DFT results

With r2SCAN+rVV10, we obtain for Mg2Sn2As3P in #5 a cell volume of 426.9 Å³, a number of formula units Z of 2 and a volume per atom of 26.68 Å³.

With r2SCAN+rVV10, we obtain for Mg3WP4 in #29 a cell volume (64 atoms) of 1213 Å³.

With r²SCAN, we obtain for YSc5N5 in #8 a volume of the conventional unit cell of 290.2 Å³, a number of atoms in the cell of 22 and a volume per atom of 13.19 Å³.

Calculations on Rb2CrCl5 in P4/mmm with r2SCAN+U+rVV10 yield a cell volume of 233.1 Å³, a number of formula units Z of 1 and a volume per atom of 29.14 Å³.

Calculations on Hg4Se2STe in #38 with BEEF-vdW yield a volume of the unit cell of 519.5 Å³ and a number of formula units Z of 2.

Calculations on cubic perovskite lithium barium hydride with r²SCAN yield a volume of the conventional unit cell of 63.78 Å³ and a number of atoms in the cell of 5.

With DFT-LDA, we obtain for VNb2MoSi8 in #123 a unit-cell volume (12 atoms) of 161.8 Å³.

Calculations on TiAuAl2 in #123 with r²SCAN yield a cell volume V of 62.84 Å³ and a number of atoms in the cell of 4.